First-principles data

We ran r2SCAN+rVV10 with HSE06 band edges on BaGeO3(001) [P212121] contacted by Ti3Se4(11-20) [P63/m] (remark: this method failed a lab check: a barrier's change between two metals on one substrate) and found that its electron barrier is 1.16 eV and its hole barrier is 4.34 eV.
We ran r2SCAN+rVV10 with HSE06 band edges on InGaO3(11-20) [P63/mmc] contacted by Pd(110) [Fm-3m], fit 2 (remark: this method failed a lab check: a barrier's change between two metals on one substrate) and found that its electron barrier is 0.556 eV and its hole barrier is 2.74 eV.
We ran r2SCAN with hybrid band edges on amorphous Zr0.8La0.2O1.63N0.18 on GaN (remark: a learned potential made the glass; this method failed a lab check: barrier for electrons) and found that its electron barrier is 1.146 eV.
When R-3m Sb(0001) on F-43m GaN(110) is calculated with r2SCAN+rVV10 with HSE06 band edges (remark: this method failed a lab check: a barrier's change between two metals on one substrate), the electron barrier is 1.14 eV and the hole barrier is 1.86 eV.